With DFT-PBEsol, we obtain for monoclinic Ru7Cr3 in C2/m a volume of the unit cell of 257.1 Å³, a number of formula units Z of 2 and a volume per atom of 12.86 Å³.
Calculations on NbW2B in Pmmn with DFT-r2SCAN yield a volume of the unit cell of 218.4 Å³ and a number of formula units Z of 4.
With GAM, we obtain for Mg4Au6InHg in P2/m a volume of the unit cell of 234.7 Å³ and a number of atoms in the cell of 12.
With rev-vdW-DF2, we obtain for NbMoSe4 in Cm a volume of the unit cell of 250.4 Å³, a number of formula units Z of 2 and a volume per atom of 20.86 Å³.